Calculated properties

Formula  Space group  Theory  Result
TaNb2W3 intermetallic  Pm, No. 6  PET-OMat-S (machine-learned potential)  conventional cell volume 102.8 Å³; number of formula units Z 1
AgPN2  I-42d, No. 122  DFT-r2SCAN  cell volume V 176.5 Å³; number of atoms in the cell 16
TiCoSn intermetallic  F-43m, No. 216  r2SCAN+rVV10  conventional cell volume 206.6 Å³; number of formula units Z 4; volume per atom 17.22 Å³
MnNi2 intermetallic  C2/m, No. 12  DFT-r2SCAN  cell volume V 138.7 Å³; number of formula units Z 4
CaRhPd2Ga4 intermetallic  R-3m, No. 166  DFT-r2SCAN  volume of the unit cell (hexagonal axes) 420.0 Å³; number of formula units Z 3
Zr5B3 (zirconium boride)  R-3m, No. 166  DFT-r2SCAN  unit-cell volume (hexagonal axes, 24 atoms) 427.0 Å³; volume per atom 17.79 Å³
TiPdIn  Cmcm  r2SCAN+D3(BJ)-ATM  volume of the unit cell 205.9 Å³; number of atoms in the cell 12
MnGeO3 (manganese metagermanate)  Pbca, No. 61  DFT-PBEsol  unit-cell volume (80 atoms) 967.2 Å³; volume per atom 12.09 Å³
BiSbTe3  P21/m, No. 11  DFT-r2SCAN  volume of the conventional unit cell (10 atoms) 368.1 Å³
pre-perovskite lead(II) titanate  I4/m, No. 87  CHGNet 0.3.0 (machine-learned potential)  unit cell volume (40 atoms) 617.0 Å³
rock-salt titanium(IV) carbide  Fm-3m, No. 225  DFT-r2SCAN  unit cell volume (8 atoms) 81.36 Å³; volume per atom 10.17 Å³
NaLaHfSnO6  F-43m, No. 216  DFT-r2SCAN  unit cell volume (40 atoms) 532.3 Å³